compound  symmetry  theory  result
Sr3VO5  P4/ncc, no. 130  PET-OMat, harmonic, at constant volume, on a structure that the potential relaxed and DFT didn't  harmonic heat capacity at 298 K by a learned potential 189.9 J/(mol K)
CsTl2WBr8  P2/m, no. 10  r2SCAN+U+rVV10  energy above the convex hull 103 meV atom⁻¹; DOS at E_F 0.10 per eV per atom; bare linear specific-heat coefficient γ_b 2.9 mJ/(mol K²); volumetric mass density 5.58 g/cc; DOS at E_F with SOC 0.11 per eV per atom
LaCo2Ge2  I4/mmm, no. 139  r²SCAN  energy above the convex hull 0.0 meV atom⁻¹; E_coh 4.77 eV/atom; DOS at E_F 0.64 per eV per atom; bare linear specific-heat coefficient γ_b 7.55 mJ/(mol K²); volumetric mass density 7.70 g/cc
Sc2Co3Ir  R-3m, no. 166  PBEsol+DMFT  γ 17.730 mJ/(mol K²)